[revPBE] Ba(IO3)2·H2O in C2/c (remark: from a calculation that gave no moduli): C11 = 8.8 GPa, C12 = 5.3 GPa, C13 = 9.9 GPa, C33 = 56.5 GPa, C44 = 14.9 GPa, C66 = -6.5 GPa
[DFT-r2SCAN] Ag1 Al4 Ir1 Y2 in Amm2, no. 38: average Bader charge of Y = 1.64 e, average Bader charge of Ir = -4.29 e, average Bader charge of Ag = -2.60 e, average Bader charge of Al = 0.90 e
[mBJ] kesterite Cu2CdGeSe4 in I-4: computed band gap = 0.6 eV [expt.: Cu2CdGeSe4 (stannite, I-42m): band gap = 1.29 eV (300 K, indirect)]
[DFT-r2SCAN] LaEuZr2O7 in Imma: E_f = -3.7 eV/atom